[DFT (r2SCAN)] BaCu2S2 (C2/m, No. 12): volume of the conventional unit cell = 408.0 Å³, number of atoms in the cell = 20
[DFT-PBEsol] Sn2AsP (P4/mmm, No. 123): volume of the conventional unit cell = 88.66 Å³, number of formula units Z = 1
[DFT-PBEsol] KNa2AgO2 (I4mm, No. 107): volume of the conventional unit cell = 218.6 Å³, number of formula units Z = 2
[r2SCAN+rVV10] Hf2ZrIrN (Cmcm): volume of the conventional unit cell (20 atoms) = 327.6 Å³
[MS-PBEl] Mg2Co3Ga (R-3m, No. 166): volume of the conventional unit cell (hexagonal axes, Z = 3) = 253.0 Å³, volume per atom = 14.05 Å³
[DFT-PBEsol] Ge10SSeTe8 (C2/m): volume of the conventional unit cell (40 atoms) = 982.9 Å³
[DFT-PBE] Si2TeS3 (C2, No. 5): volume of the conventional unit cell = 318.2 Å³, number of formula units Z = 2
[rVV10] Li2CdGe (Fm-3m): volume of the conventional unit cell = 270.1 Å³, number of atoms in the cell = 16
[hybrid DFT (HSE06)] KTlInTiCl6 (R3, No. 146): volume of the conventional unit cell (hexagonal axes, 30 atoms) = 929.7 Å³, volume per atom = 30.99 Å³
[vdW-DF2] TaWReS6 (Cm, No. 8): volume of the conventional unit cell = 365.6 Å³, number of atoms in the cell = 18
[DFT (r2SCAN)] Sc2CdO (R-3m, No. 166): volume of the conventional unit cell (hexagonal axes, 12 atoms) = 199.3 Å³, volume per atom = 16.61 Å³
[DFT (r2SCAN)] Pr4As3Se (Cmmm, No. 65): volume of the conventional unit cell (Z = 2) = 448.8 Å³, volume per atom = 28.05 Å³
[PBE+U] Pb5HfV4O15 (Pmm2, No. 25): volume of the conventional unit cell = 365.0 Å³, number of atoms in the cell = 25
[BEEF-vdW] Mg4Rh3Ni (R-3m, No. 166): volume of the conventional unit cell (hexagonal axes, 24 atoms) = 364.9 Å³
[EAM (force field)] CoFe (P-6m2, No. 187): volume of the conventional unit cell = 22.52 Å³, number of formula units Z = 1
[DFT (r2SCAN)] La2AuCuGe2 (P-6m2, No. 187): volume of the conventional unit cell (6 atoms) = 138.7 Å³
[SevenNet-l3i5 (machine-learned potential)] ScAgCuMg (F-43m): volume of the conventional unit cell (Z = 4) = 284.1 Å³, volume per atom = 17.76 Å³
[MACE-MPA-0 (machine-learned potential)] NbIr2Co (Cmcm, No. 63): volume of the conventional unit cell (16 atoms) = 226.9 Å³
[MACE-MPA-0 (machine-learned potential)] AuGaTe2 (I-42d, No. 122): volume of the conventional unit cell = 498.6 Å³, number of formula units Z = 4
[DFT-PBEsol] Mg4ZnCu3 (P4/mmm, No. 123): volume of the conventional unit cell = 124.2 Å³, number of formula units Z = 1
[DFT (r2SCAN)] La8RuCu2 (C2/m, No. 12): volume of the conventional unit cell (Z = 2) = 654.3 Å³
[DFT (r2SCAN)] CaBi2 (Cmcm, No. 63): volume of the conventional unit cell (12 atoms) = 374.5 Å³
[r2SCAN+rVV10] PbZnB2O5 (C2, No. 5): volume of the conventional unit cell (Z = 2) = 215.5 Å³, volume per atom = 11.97 Å³
[SevenNet-l3i5 (machine-learned potential)] SrAuZn2Sn (I4mm): volume of the conventional unit cell (Z = 2) = 236.7 Å³